We ran DFT-PBEsol on Cu2Al intermetallic (space group I4_1/amd, No. 141) and found that its cell volume V (Z = 8) is 295.0 Å³.